Q: What does r2SCAN give for LaNi2BiAs (P4/nmm)?
A: The states at the Fermi level per eV per atom of its element (La 5d) is 0.29, the states at the Fermi level per eV per atom of its element (La 4f) is 0.084, the states at the Fermi level per eV per atom of its element (Ni 3d) is 0.48, the states at the Fermi level per eV per atom of its element (Bi 6s) is 0.020, the states at the Fermi level per eV per atom of its element (Bi 6p) is 0.31 and the states at the Fermi level per eV per atom of its element (As 4s) is 0.027.

Q: What does r2SCAN give for Fe₁₀YSi₂ (Immm)?
A: The states at the Fermi level per eV per atom of its element (Y 4d) is 0.45, the states at the Fermi level per eV per atom of its element (Fe 3d) is 0.57 and the states at the Fermi level per eV per atom of its element (Si 3p) is 0.29.

Q: What does r2SCAN give for Ga₂Pd₄Li₃ (P3̄m1)?
A: The states at the Fermi level per eV per atom of its element (Pd 4d) is 0.16, the states at the Fermi level per eV per atom of its element (Ga 4s) is 0.069 and the states at the Fermi level per eV per atom of its element (Ga 4p) is 0.47.

Q: What does r2SCAN give for Al₈Ir₂Cr (Immm)?
A: The states at the Fermi level per eV per atom of its element (Cr 3d) is 0.41, the states at the Fermi level per eV per atom of its element (Ir 5d) is 0.10 and the states at the Fermi level per eV per atom of its element (Al 3p) is 0.066.

Q: What does r2SCAN give for Pt₃ScSr₂Ge₄ (P4̄m2)?
A: The states at the Fermi level per eV per atom of its element (Sr 4d) is 0.27, the states at the Fermi level per eV per atom of its element (Sc 3d) is 0.68, the states at the Fermi level per eV per atom of its element (Pt 5d) is 0.33, the states at the Fermi level per eV per atom of its element (Ge 4s) is 0.052 and the states at the Fermi level per eV per atom of its element (Ge 4p) is 0.45.

Task: estimate the r2SCAN result for Cu₂RuY₃ (P4/mmm).
Answer: states at the Fermi level per eV per atom of its element (Y 4d) 0.63, states at the Fermi level per eV per atom of its element (Ru 4d) 0.33 and states at the Fermi level per eV per atom of its element (Cu 3d) 0.094

Q: What does r2SCAN give for Pd₄SrGe₁₂ (Im3̄)?
A: The states at the Fermi level per eV per atom of its element (Sr 4d) is 0.25, the states at the Fermi level per eV per atom of its element (Pd 4d) is 0.11, the states at the Fermi level per eV per atom of its element (Ge 4s) is 0.038 and the states at the Fermi level per eV per atom of its element (Ge 4p) is 0.53.

Task: estimate the r2SCAN result for Th3In5 (Cmcm).
Answer: states at the Fermi level per eV per atom of its element (Th 6d) 0.62, states at the Fermi level per eV per atom of its element (Th 5f) 0.21, states at the Fermi level per eV per atom of its element (In 5s) 0.023 and states at the Fermi level per eV per atom of its element (In 5p) 0.22

Task: estimate the r2SCAN result for Pd₇Mg₁₂Sr₂ (P6̄).
Answer: states at the Fermi level per eV per atom of its element (Sr 4d) 0.51 and states at the Fermi level per eV per atom of its element (Pd 4d) 0.086

Task: estimate the r2SCAN result for Al₂Co₃Si (P4/mmm).
Answer: states at the Fermi level per eV per atom of its element (Co 3d) 0.46, states at the Fermi level per eV per atom of its element (Al 3p) 0.16 and states at the Fermi level per eV per atom of its element (Si 3p) 0.12

Q: What does r2SCAN give for Y₂Si₃ (Imm2)?
A: The states at the Fermi level per eV per atom of its element (Y 4d) is 0.33 and the states at the Fermi level per eV per atom of its element (Si 3p) is 0.16.

Q: What does r²SCAN+rVV10 give for PtLa₅Sb₂ (Pbam)?
A: The states at the Fermi level per eV per atom of its element (La 5d) is 0.86, the states at the Fermi level per eV per atom of its element (La 4f) is 0.086, the states at the Fermi level per eV per atom of its element (Pt 5d) is 0.11, the states at the Fermi level per eV per atom of its element (Sb 5s) is 0.007 and the states at the Fermi level per eV per atom of its element (Sb 5p) is 0.096.

Q: What does r2SCAN give for ordered IrSn₀.₅Ge₀.₅ (Pmmn)?
A: The states at the Fermi level per eV per atom of its element (Ir 5d) is 0.30, the states at the Fermi level per eV per atom of its element (Sn 5s) is 0.044, the states at the Fermi level per eV per atom of its element (Sn 5p) is 0.18, the states at the Fermi level per eV per atom of its element (Ge 4s) is 0.051 and the states at the Fermi level per eV per atom of its element (Ge 4p) is 0.17.

Q: What does r²SCAN+U give for Co₄Ba₂O₇Cl (P1̄)?
A: The states at the Fermi level per eV per atom of its element (Ba 5d) is 0.032, the states at the Fermi level per eV per atom of its element (Co 3d) is 0.77, the states at the Fermi level per eV per atom of its element (Cl 3p) is 0.004 and the states at the Fermi level per eV per atom of its element (O 2p) is 0.13.

Task: estimate the r2SCAN result for AuIrSc₂C (P4/mmm).
Answer: states at the Fermi level per eV per atom of its element (Sc 3d) 0.34, states at the Fermi level per eV per atom of its element (Ir 5d) 0.25, states at the Fermi level per eV per atom of its element (Au 5d) 0.044 and states at the Fermi level per eV per atom of its element (C 2p) 0.058

Q: What does r2SCAN give for RhIrGe4 (C2/c)?
A: The states at the Fermi level per eV per atom of its element (Rh 4d) is 0.29, the states at the Fermi level per eV per atom of its element (Ir 5d) is 0.34, the states at the Fermi level per eV per atom of its element (Ge 4s) is 0.061 and the states at the Fermi level per eV per atom of its element (Ge 4p) is 0.33.

Task: estimate the r2SCAN result for Zn₁₀AuAg₄ (C2/m).
Answer: states at the Fermi level per eV per atom of its element (Ag 4d) 0.034, states at the Fermi level per eV per atom of its element (Au 5d) 0.054 and states at the Fermi level per eV per atom of its element (Zn 3d) 0.005

Q: What does r²SCAN+rVV10 give for La₄CaAs₅ (Immm)?
A: The states at the Fermi level per eV per atom of its element (Ca 3d) is 0.20, the states at the Fermi level per eV per atom of its element (La 5d) is 0.17, the states at the Fermi level per eV per atom of its element (La 4f) is 0.12, the states at the Fermi level per eV per atom of its element (As 4s) is 0.002 and the states at the Fermi level per eV per atom of its element (As 4p) is 0.89.

Task: estimate the r2SCAN result for ZrAgZn11 (C2/m).
Answer: states at the Fermi level per eV per atom of its element (Zr 4d) 0.87, states at the Fermi level per eV per atom of its element (Ag 4d) 0.028 and states at the Fermi level per eV per atom of its element (Zn 3d) 0.005

Task: estimate the r²SCAN+U result for Mn₇O₁₂ (Im3̄).
Answer: states at the Fermi level per eV per atom of its element (Mn 3d) 0.34 and states at the Fermi level per eV per atom of its element (O 2p) 0.12

Task: estimate the r2SCAN result for InIrZr₆ (R3̄).
Answer: states at the Fermi level per eV per atom of its element (Zr 4d) 1.08, states at the Fermi level per eV per atom of its element (Ir 5d) 0.35, states at the Fermi level per eV per atom of its element (In 5s) 0.036 and states at the Fermi level per eV per atom of its element (In 5p) 0.31

Q: What does r²SCAN+rVV10 give for Bi₂Pd₂Sr (P4/nmm)?
A: The states at the Fermi level per eV per atom of its element (Sr 4d) is 0.37, the states at the Fermi level per eV per atom of its element (Pd 4d) is 0.29, the states at the Fermi level per eV per atom of its element (Bi 6s) is 0.049 and the states at the Fermi level per eV per atom of its element (Bi 6p) is 0.52.

Task: estimate the r2SCAN result for V₂CSe (P6₃/mmc).
Answer: states at the Fermi level per eV per atom of its element (V 3d) 1.15, states at the Fermi level per eV per atom of its element (C 2p) 0.071 and states at the Fermi level per eV per atom of its element (Se 4p) 0.14

Task: estimate the r2SCAN result for IrMgSb (Pnma).
Answer: states at the Fermi level per eV per atom of its element (Ir 5d) 0.49, states at the Fermi level per eV per atom of its element (Sb 5s) 0.052 and states at the Fermi level per eV per atom of its element (Sb 5p) 0.39